Calculated properties

Compound, Space group, Case, Method, Result
PbLa2At2, P-3m1, -, r2SCAN+rVV10 shifted to the HSE06 gap, refractive index at 589 nm (across c) 2.17; refractive index at 589 nm (along c) 3.22
IrRhCdPb intermetallic, F-43m, on the lattice of IrRhCdGa, DFT-PBEsol, density of states within about 0.2 eV of the Fermi level 0.572 states/eV per atom; mean Fermi velocity 4.276 10⁵ m/s
AgTe2Se4, P-1, -, r2SCAN+rVV10, elastic constant (C11) 66.5 GPa; elastic constant (C12) 28.2 GPa; elastic constant (C13) 37.8 GPa; elastic constant (C22) 49.3 GPa; elastic constant (C23) 30.5 GPa; elastic constant (C33) 66.9 GPa
LiCa2C3H, P4/mbm, -, DFT-r2SCAN, shear modulus 44.2 GPa; Young's modulus 112 GPa; Poisson ratio 0.27; density 2.38 g/cm³; hydrostatic bulk modulus 78.7 GPa; universal anisotropy index 1.4